DFT results

| compound | space group | case | experimental value | method | electronic specific-heat coefficient γ [mJ/(mol K²)] |
|---|---|---|---|---|---|
| Mo₂Al₃ | Fdd2, #43 | keeping the Nb₂Al₃ lattice | - | PBEsol+DMFT | 9.820 |
| Ti2PtIn | P4/mmm | - | - | PBEsol+DMFT | 13.600 |
| Ni₅Ag₃ | Cmmm, #65 | keeping the Pd₅Ag₃ lattice | - | PBEsol+DMFT | 251.60 |
| Co3ZnC | Pm-3m | - | - | PBEsol+DMFT | 23.835 |
| Pd₅In | R32, #155 | - | - | PBEsol+DMFT | 6.714 |
| TiIr | Cmmm, #65 | biaxially strained by -0.75% in the (001) plane | - | PBEsol+DMFT | 3.832 |
| Fe | Fm3̄m, #225 | uniaxial [111] strain of +1.5%, laterally clamped | unstrained Fe (Im-3m): Sommerfeld coefficient 5.02 mJ/(mol K²) (low-temperature linear term, rough value) | PBEsol+DMFT | 7.749 |
| PtNiSi | F4̄3m, #216 | keeping the PtPdSi lattice | - | PBEsol+DMFT | 5.517 |
| Co2Pt6Ni | Fmmm | - | - | PBEsol+DMFT | 136.89 |
| Hf₃Co₃Ni₃In₂Ga | Imm2, #44 | - | - | PBEsol+DMFT | 49.67 |
| TaCo4Si5 | P4/mmm | on the lattice of TaCo4Al5 | - | PBEsol+DMFT | 30.53 |
| Na₂NiZnO₄ | P2/m, #10 | uniaxially strained by -2.4% along [100] | - | PBEsol+DMFT | 17.424 |
| FePdSb₄ | P2₁/c, #14 | - | - | PBEsol+DMFT | 9.246 |
| CrTi₂HfN₄ | Cm, #8 | - | - | PBEsol+DMFT | 12.688 |
| V12As3P | Fm-3 | - | - | PBEsol+DMFT | 20.21 |
| Cr2Ga | I4/mmm | - | - | PBEsol+DMFT | 9.156 |